Computed values

* Al6PdSc2 in P-3m1: r2SCAN plasma frequency 4.32 eV, rms Fermi velocity 5.25 ×10⁵ m/s, resistivity times mean free path 15.1 ×10⁻¹⁶ Ω m², lowest plasma frequency 4.26 eV, highest plasma frequency 4.34 eV, resistivity times mean free path along best axis 13.5 ×10⁻¹⁶ Ω m²
* ordered Bi2Te1.5Se1.5 in R3m, electrons as charge carriers: HSE06 + spin-orbit coupling Seebeck coefficient at 600 K (doping 1e+19 per cm³) -127 μV/K, Seebeck coefficient at 600 K (doping 1e+20 per cm³) -88 μV/K
* CdHf5 in P4/mmm, [100] axis strained uniaxially by -1%: TM density of states within about 0.2 eV of the Fermi level 1.112 states/eV per atom, energy relative to the unstrained cell 0.750 meV/atom, uniaxial stress, positive in tension -1.162 GPa
* Sc39N34 in P-3m1: r2SCAN electrons per atom (filled shells, Sc 3d) 1.5, band centre from the Fermi level (filled shells, Sc 3d) -3.04 eV, electrons per atom (filled shells, N 2p) 4.3, band centre from the Fermi level (filled shells, N 2p) -3.35 eV
* BeHgMgS3 in P3m1: PBEsol hole mass (harmonic mean over directions) 0.542 m_e, shear modulus (Hill average) 19.99 GPa, Young's modulus (Hill average) 54.43 GPa, elastic constant C11 86.90 GPa, elastic constant C12 49.79 GPa
* Zr4HfC4 in I4/m: r2SCAN reflectance (450 nm) 41 %, reflectance (550 nm) 45 %, reflectance (633 nm) 45 %, reflectance (650 nm) 46 %
* In2AuAg in Amm2: optB88-vdW (remark: doubtful: it includes the strain energy of another functional's geometry) energy of formation -0.1 eV/atom
* AgCu2RuF8 in P-1: r2SCAN+U field gradient Vzz (Ru) -20.4 ×10²¹ V/m², field gradient's asymmetry (Ru) 0.28, quadrupole coupling size (Ru) 227 MHz, highest NQR line (Ru) 66.9 MHz
* aluminium thiophosphate in P-1: HSE06 calculated band gap 3.4 eV
* GeNbO4 in R-3m: r2SCAN density 5.22 g/cm³, energy above competing phases 354 meV/atom, cohesive energy 5.63 eV/atom, states at Fermi level 0.22 per eV per atom
* Ag2BaGeSe4 in I222: r2SCAN+rVV10 and r2SCAN mean electronic permittivity 7.12
* Ta2Cr2O11 in R-3m: r2SCAN+rVV10 quadrupole coupling size (Ta) 279 MHz, highest NQR line (Ta) 59.8 MHz
* CoPdIn2 in P4/mmm: r2SCAN magnetisation 0.23 T, spin polarisation at Fermi level -22 %
* UNTe in P4/nmm: r2SCAN electrons per atom (filled shells, U 6d) 2.1, band centre from the Fermi level (filled shells, U 6d) -4.04 eV, electrons per atom (filled shells, U 5f) 2.8, band centre from the Fermi level (filled shells, U 5f) -1.44 eV, electrons per atom (filled shells, N 2p) 3.6, band centre from the Fermi level (filled shells, N 2p) -3.93 eV
* AgMg2BaGe in I4mm, V_Ge^0 center, 25-atom supercell, elemental reference states: PBEsol defect formation energy 1.8 eV
* spinel magnesium orthogermanate: r2SCAN mean phonon frequency (Mg) 358 cm-1, mean phonon frequency (Ge) 299 cm-1, mean phonon frequency (O) 491 cm-1